DFT results

At the r2SCAN+rVV10 with HSE06 band edges level, the V_Te defect in Ag2HgSnTeSe3 (Cm) (in the growth regime where the defect forms most readily) (remark: further charges may be stable) shows a formation energy with Fermi level at valence band top (charge 0) of 1.31 eV.
At the r2SCAN with HSE06 band edges level, the Cr_Ti defect in TiGeO4 (P2_1/c) (in the growth regime where the defect forms most readily) shows a formation energy with Fermi level at valence band top (charge -1) of 1.56 eV.
According to r2SCAN with HSE06 band edges, the Li_Zn defect in BaSrZn2O2Se2 (P3m1) (Wyckoff position 1c at (2/3, 1/3, 0.77), chemical potential limit giving the lowest defect formation energy) (remark: further charges may be stable) has a formation energy with Fermi level at valence band top (charge 0) of 1.14 eV and a formation energy with Fermi level at valence band top (charge -1) of 1.81 eV.
At the r2SCAN+rVV10 with HSE06 band edges level, the V_Se defect in Ge2Sb2Se5 (P-3m1) (2d (1/3, 2/3, z) with z = 0.41, growth limit where the defect's ΔH_f is lowest) (remark: further charges may be stable) shows a formation energy with Fermi level at valence band top (charge +2) of 0.34 eV, a formation energy with Fermi level at valence band top (charge +1) of 0.69 eV and a formation energy with Fermi level at valence band top (charge 0) of 0.82 eV.
At the r2SCAN+rVV10 with HSE06 band edges level, the Mg_Cu defect in Cu2HgGeTe2Se2 (C2) (in the growth regime where the defect forms most readily) (remark: further charges may be stable) shows a formation energy with Fermi level at valence band top (charge +1) of 0.44 eV and a formation energy with Fermi level at valence band top (charge 0) of 0.86 eV.
According to r2SCAN with HSE06 band edges, the V_Zn defect in Zn2SnO4 (Cmmm) (in the growth regime where the defect forms most readily) (remark: further charges may be stable) has a formation energy with Fermi level at valence band top (charge +2) of 2.43 eV, a formation energy with Fermi level at valence band top (charge +1) of 3.09 eV, a formation energy with Fermi level at valence band top (charge 0) of 3.34 eV, a formation energy with Fermi level at valence band top (charge -1) of 3.66 eV and a formation energy with Fermi level at valence band top (charge -2) of 5.04 eV.
At the r2SCAN with HSE06 band edges level, the Sn_In defect in Cu2InGaS4 (I-4) (in the growth regime where the defect forms most readily) shows a formation energy with Fermi level at valence band top (charge +1) of -0.34 eV, a formation energy with Fermi level at valence band top (charge 0) of 0.91 eV and a formation energy with Fermi level at valence band top (charge -1) of 2.47 eV.
At the r2SCAN with HSE06 band edges level, the V_Cu defect in Cu2CdSiTe2S2 (Fmm2) (in the growth regime where the defect forms most readily) shows a formation energy with Fermi level at valence band top (charge 0) of 0.59 eV and a formation energy with Fermi level at valence band top (charge -1) of 0.64 eV.